DFT results

Cs3PaF8 (space group I4/mmm) by r2SCAN => energy separation to the next conduction band 0.00 eV, effective hole mass 36 m0, m*_DOS,h 28 m0, valence-band effective DOS at 300 K 3.8e+21 per cm³, splitting of the top two valence bands 0.00 eV